Within r2SCAN, lithium chromium selenide (LiCrSe₂) in No. 166 is found to have a cell volume V (hexagonal axes) of 222.8 Å³ and a number of atoms in the cell of 12.
Within r2SCAN, Sc2CH2 in P-3m1 is found to have a cell volume V (Z = 1) of 53.89 Å³.
Within r2SCAN+rVV10, Ca3YF9 in Pm-3m is found to have a cell volume V (Z = 1) of 164.6 Å³.
Within PBEsol0, Tl₂Ga₂S₂TeSe in No. 6 is found to have a cell volume V (8 atoms) of 201.1 Å³ and a volume per atom of 25.14 Å³.